We ran r2SCAN on CuRh₄Ni₄ [I4/mmm, tetragonal] and found that its log moment slope with log volume is 1.66 and its hydrostatic bulk modulus is 217 GPa.
When Rh₄La₂GeSb₃ [P4̄m2, tetragonal] is calculated with r2SCAN, the log moment slope with log volume is 2.53 and the hydrostatic bulk modulus is 126 GPa.